DFT results

* Rh₃Mn₂Mg (P4/mmm): LDA (remark: other calculations of this phase find no net moment) net moment 7.59 μB/formula unit
* Mn₂CrB₄ (Immm): r2SCAN net moment 3.49 μB/formula unit
* Pt₃Co (R3̄m): mBEEF net moment 2.58 μB/formula unit
* Hf₄S (P6₃/mmc): r2SCAN+rVV10 net moment 0.00 μB/formula unit